Simulation summary

Si<sub>3</sub>C [R3m] was studied in PBEsol (remark: doubtful: the k-mesh, or the interpolation on it, may be too coarse), where its unit cell volume (hexagonal axes) equals 169.4 Å³ and its number of formula units Z equals 3.

Within r2SCAN, intermetallic KSm<sub>63</sub> [Fm-3m] is found to have a unit cell volume (256 atoms) of 8753 Å³.

Within r2SCAN+D3(BJ), InGa2Al3N6 [P31m] is found to have a unit cell volume of 136.9 Å³, a number of atoms in the cell of 12 and a volume per atom of 11.41 Å³.

Within r2SCAN, InY4Zn2Al [R-3m] is found to have a unit cell volume (hexagonal axes) of 574.1 Å³ and a number of formula units Z of 3.

Ru<sub>2</sub>Cd<sub>2</sub>RbKCl<sub>12</sub> [C2] was studied in PBEsol, where its unit cell volume (36 atoms) equals 1021 Å³ and its volume per atom equals 28.37 Å³.

Within HISS, intermetallic TaNbMo<sub>4</sub> [P-3m1] is found to have a unit cell volume (6 atoms) of 96.25 Å³.

Within HSE06, vaterite-type YBO<sub>3</sub> [C2/c] is found to have a unit cell volume (Z = 12) of 649.8 Å³.

Within r2SCAN, intermetallic Ca<sub>2</sub>Ir<sub>3</sub>ZnAl<sub>4</sub> [P-4m2] is found to have a unit cell volume (10 atoms) of 181.7 Å³.

Ba<sub>4</sub>P<sub>2</sub>O [Cmce] was studied in MACE-MPA-0 (machine-learned potential), where its unit cell volume equals 905.7 Å³, its number of atoms in the cell equals 28 and its volume per atom equals 32.35 Å³.

Within PET-OMat-S (machine-learned potential), intermetallic ScZr<sub>2</sub>Al<sub>6</sub> [P6/mmm] is found to have a unit cell volume of 163.8 Å³, a number of formula units Z of 1 and a volume per atom of 18.20 Å³.

Within r2SCAN, scandium beryllium boride (Sc<sub>4</sub>BeB<sub>6</sub>) [Cmmm] is found to have a unit cell volume of 245.7 Å³ and a number of formula units Z of 2.

intermetallic PaPdCu<sub>4</sub> [F-43m] was studied in r2SCAN, where its unit cell volume (24 atoms) equals 346.1 Å³ and its volume per atom equals 14.42 Å³.

MoTa<sub>2</sub>CN<sub>2</sub> [Amm2] was studied in r2SCAN, where its unit cell volume equals 136.6 Å³ and its number of atoms in the cell equals 12.

Within HSE06, copper palladium oxide (Cu<sub>4</sub>PdO<sub>8</sub>) [F-43m] (remark: doubtful) is found to have a unit cell volume of 584.9 Å³ and a number of formula units Z of 4.

Within PBEsol, ordered In0.5Al0.25Ga0.25S0.5Te0.5 [C2, #5] is found to have a unit cell volume (16 atoms) of 430.3 Å³.

indium gallium antimonide (InGaSb<sub>2</sub>) [P3m1] was studied in optB88-vdW, where its unit cell volume equals 131.5 Å³ and its number of formula units Z equals 1.

Within r2SCAN, francium rubidium selenide (FrRbSe<sub>4</sub>) [C2/m] (remark: doubtful: it relaxed to a cell whose proportions differ from the given one's by over 8%) is found to have a unit cell volume (Z = 2) of 430.4 Å³.

Within r2SCAN, strontium cadmium zinc oxide (SrCdZnO<sub>3</sub>) [Cmcm] is found to have a unit cell volume (Z = 4) of 379.7 Å³.

tetragonal YC<sub>2</sub> [I4/mmm] was studied in PET-OMAD-S (machine-learned potential), where its unit cell volume equals 80.77 Å³, its number of atoms in the cell equals 6 and its volume per atom equals 13.46 Å³.

Within PET-OMAD-S (machine-learned potential), Pt<sub>4</sub>LuY<sub>3</sub>Li<sub>4</sub>Ge<sub>4</sub> [P-43m] is found to have a unit cell volume (16 atoms) of 268.0 Å³.

Within N12, Ba2ZrNbO6 [P4/mmm] is found to have a unit cell volume of 139.6 Å³, a number of formula units Z of 1 and a volume per atom of 13.96 Å³.

intermetallic CoNi<sub>2</sub>Zn [P4/mmm] was studied in MS-B86bl (remark: doubtful: it relaxed to a cell whose proportions differ from the given one's by over 8%), where its unit cell volume equals 45.72 Å³ and its number of atoms in the cell equals 4.

Within r2SCAN+rVV10, Ba<sub>2</sub>SbBr [C2/c] is found to have a unit cell volume (Z = 8) of 1333 Å³.

Within WC, bcc Mo is found to have a unit cell volume of 30.99 Å³, a number of atoms in the cell of 2 and a volume per atom of 15.49 Å³.